Compound	Space group	Method	Result
SnO2	I-42d	r²SCAN	unit cell volume (Z = 4) 268.3 Å³
TiPd3	I4/mmm, #139	GGA-PBEsol	volume of the conventional unit cell 231.8 Å³; number of formula units Z 4